Computed values

IrFe₄Mo in F4̄3m was studied in r²SCAN, where its on-site magnetic moment m_Mo equals -1.07 Bohr magnetons, its on-site magnetic moment m_Fe equals 2.57 Bohr magnetons and its on-site magnetic moment m_Ir equals 0.32 Bohr magnetons.

Mg3RhIn in C2/m was studied in r²SCAN, where its real relative permittivity (n² − k²) at 633 nm equals -2.8 and its imaginary permittivity ε″ at 633 nm equals 17.

Within r²SCAN+rVV10, monolayer MoSSe (Se side down) on In(001) is found to have a work of adhesion W_adh for rigid separation of 0.400 J/m2, an equilibrium interlayer distance deq of 3.27 Å, a contact work function of 4.07 eV and a vacuum level with the sheet relative to that without it of 0.972 eV.

Within HSE, CuRh₄ in I4/m is found to have an elastic stiffness constant C33 of 365.4 GPa, an elastic stiffness constant C44 of 157.6 GPa, a max. Γ phonon freq. (computed cell) of 227.2 cm⁻¹, a VRH Poisson's ratio of 0.286, a longitudinal wave velocity of the polycrystalline aggregate of 5.940 km s⁻¹ and a vt (polycrystal) of 3.252 km s⁻¹.

LiLa2FeO6 in R-3 was studied in r²SCAN + SOC, where its anisotropy constant K equals 0.040 MJ/m³ and its magnetic anisotropy energy (MAE) equals 0.028 meV per magnetic atom.

Within r²SCAN, Ga₂PdRuLi₄ in P4̄m2 is found to have an absorptive part of the interband relative permittivity at 0.5 eV of 78, an absorptive part of the interband relative permittivity at 0.75 eV of 58, an absorptive part of the interband relative permittivity at 1 eV of 40, an absorptive part of the interband relative permittivity at 1.25 eV of 30, an absorptive part of the interband relative permittivity at 1.5 eV of 21 and an absorptive part of the interband relative permittivity at 2 eV of 14.

Within r²SCAN+rVV10 shifted to the HSE06 gap, gamma-NH₄Br is found to have an ordinary refractive index at 589 nm of 1.76 and a real part of the refractive index for E ∥ c at 589 nm of 1.74. In experiments on NH4Br (B2, Pm-3m), the refractive index is 1.7108 (at 589 nm). In experiments on NH4Br (solid, Pm-3m), the refractive index is 1.712 (at 589 nm, cubic).

Within rMS-RPBEl, Al₃As₂N in Cmc2₁ (remark: doubtful) is found to have an electron band mass of 0.40 m_e.

Se on Zn's site in defect chalcopyrite ZnGa2Se4 in I-4 was studied in r²SCAN with HSE06 band edges, where its ε(-/2-) − Ev equals 1.87 eV and its Ec − ε(-/2-) equals 0.65 eV.

Y3Pt4In2 in C2/m was studied in r²SCAN, where its bulk modulus B equals 108 GPa.

Within r²SCAN, Al₃Ta₃Ti₂ in Pmmm is found to have a DOS(EF) (with SOC) of 0.74 per eV per atom and a spin-orbit-corrected cohesive energy E_coh of 5.60 eV/atom.

Within HSE, Cs3NpCl6 in C2/m is found to have a calculated minimum vertical gap between the valence and conduction bands of 3.70 eV.